DFT results

formula	space group	method	result
AlBiO$_4$	No. 65	r²SCAN+D3(BJ)-ATM	volume of the unit cell (Z = 2) 133.1 Å³
GaAl$_2$P$_3$	No. 9	PBEsol	unit cell volume 488.5 Å³; number of atoms in the cell 24; volume per atom 20.35 Å³
monoclinic tungsten diphosphide	-	PET-OMat-S (machine-learned potential)	unit cell volume (Z = 4) 179.0 Å³
RhPd$_2$	No. 139	r2SCAN	unit-cell volume (42 atoms) 610.3 Å³
Bi2(SO4)3	R-3	r2SCAN	unit-cell volume (hexagonal axes) 1729 Å³; number of atoms in the cell 102; volume per atom 16.95 Å³
Ba$_3$Ti$_2$SnO$_9$	No. 38	PBE	unit-cell volume 407.0 Å³; number of atoms in the cell 30
Cr$_2$V$_2$OF$_6$	No. 227	r²SCAN+U	unit cell volume 1042 Å³; number of atoms in the cell 88
NaAg$_5$Se	No. 129	r²SCAN+rVV10	volume of the conventional unit cell 261.9 Å³; number of atoms in the cell 14